formula  space group  functional  calculated widest gap near the Fermi level [eV]  calculated gap between filled and empty levels [eV]
AlRbS2  No. 5  PBEsol  3.266  3.266